According to r2SCAN, Au₂Y (space group Cmcm, no. 63) has a calculated band gap with spin-orbit coupling of 0.00 eV.
At the r2SCAN level, Ta₄C₂N (space group R3̄m, no. 166) shows a calculated band gap with spin-orbit coupling of 0.00 eV.
At the HSE06 level, IrCo₅Te₁₂ (space group C2/m, no. 12) shows a calculated band gap with spin-orbit coupling of 0.00 eV.
According to HSE06, tsumoite (bismuth monotelluride) has a calculated band gap with spin-orbit coupling of 0.00 eV.